Bi4NO4I in C2/m | PBEsol | conventional cell volume (20 atoms) 369.4 Å³
AlBiS in Cmc21 | SOGGA | unit cell volume 316.2 Å³ | number of atoms in the cell 12
Ti4C2GeSn in P-6m2 | r2SCAN | unit cell volume 112.7 Å³ | number of formula units Z 1 | volume per atom 14.08 Å³
MgHfZn2 in P4/mmm | r2SCAN | conventional cell volume 69.48 Å³ | number of atoms in the cell 4 | volume per atom 17.37 Å³
LiCa2NiN2 in Pmmm | r2SCAN | unit cell volume (Z = 1) 90.84 Å³
AuInS2 in R-3m | LDA | unit cell volume (hexagonal axes, Z = 3) 273.0 Å³
TaTi3Zn2Si2 in Cmme | PBEsol | cell volume V 466.5 Å³ | number of formula units Z 4
In3GaPSb3 in Pm | r2SCAN | cell volume 249.2 Å³ | number of atoms in the cell 8 | volume per atom 31.15 Å³
Mg2TeSe in R3m | HSE06 | unit cell volume (hexagonal axes) 358.8 Å³ | number of formula units Z 3
MgAl2SnO6 in R3 | OFR2 | unit-cell volume (hexagonal axes) 291.9 Å³ | number of atoms in the cell 30
NiHI in P63/mmc | PBE | unit cell volume (6 atoms) 108.4 Å³ | volume per atom 18.07 Å³
HfTiSi2O8 in Immm | PBEsol | unit cell volume 231.4 Å³ | number of formula units Z 2 | volume per atom 9.642 Å³